Task: estimate the PBEsol result for Zr2TiCr2N5 (No. 160).
Answer: cell volume V (hexagonal axes, Z = 3) 296.8 Å³